{"compound": "Ag2FeAlO4", "space_group": "P-3m1", "method": "r2SCAN+U and PBEsol+U", "static dielectric constant ε0": 13.5}
{"compound": "Ba2SrWO6", "space_group": "Fm-3m", "method": "HSE06", "computed direct gap Eg^dir [eV]": 4.29, "computed energy gap including spin-orbit interaction [eV]": 4.23, "computed minimum direct band gap with spin-orbit coupling [eV]": 4.28}
{"compound": "Y2Sc2BiP", "space_group": "I4mm", "method": "r²SCAN", "magnitude of ms(Sc) with SOC [μ_B]": 0.41}
{"compound": "K₂PbZrS₄", "space_group": "#10", "method": "r2SCAN+rVV10 shifted to the HSE06 gap", "long-wavelength index of refraction": 2.58, "clamped-ion dielectric permittivity ε(∞)": 6.67, "n at 589 nm": 3.02, "static electronic birefringence": 0.486, "double refraction for 589 nm light": 0.918, "threshold energy for direct absorption of 1 per micrometer [eV]": 2.11}
{"compound": "Cd₆TiO₈", "space_group": "#225", "system": "at 6 gigapascals", "method": "HSE06", "conduction-band effective mass [m_0]": 0.25}
{"compound": "Y₄Pd₂O", "space_group": "#11", "method": "r²SCAN", "N(EF) [per eV per atom]": 0.76}
{"compound": "Sn₃Se₄", "space_group": "#166", "method": "HSE06+D3", "E_f [eV atom⁻¹]": -0.42}
{"compound": "Na₂MgCd₃Al₂Te₈", "space_group": "#81", "method": "HSE06", "mass density [g/cm^3]": 4.43, "energy relative to competing phases [meV atom⁻¹]": 15}